Computed values

According to r2SCAN meta-GGA, CrAu4 (I4/m) has a dω/dP of the highest-frequency phonon of 3.2 cm-1/GPa, a Gruneisen parameter of the highest phonon mode of 2.60, a lowest mode Grüneisen constant from 50 cm-1 upwards of 2.6 and an incompressibility of 143 GPa.